Calculated properties

trigonal AuSbSn [No. 156] was studied in MS0 (remark: doubtful), where its energy relative to the P-43m structure equals -50.12 meV/atom.